MPB, on r2SCAN with the gap of HSE06 predicts that argyrodite-type Ag₈SiS₆ in Pna2₁, No. 33 has a least pitch of two waveguides at 1550 nm of 1407 nm.